{"formula": "Ti5AuIn4", "sg": "P4/mmm", "xc": "DFT-r2SCAN", "bulk modulus of elasticity [GPa]": 105}
{"formula": "Y2CoIrB2N2", "sg": "P-4m2", "xc": "DFT-r2SCAN", "bulk modulus of elasticity [GPa]": 214}
{"formula": "Ba4IrGa", "sg": "C2/c", "xc": "DFT-r2SCAN", "bulk modulus of elasticity [GPa]": 18.0}
{"formula": "AuSn2SeS3", "sg": "R-3m", "xc": "r2SCAN+rVV10", "bulk modulus of elasticity [GPa]": 39.3}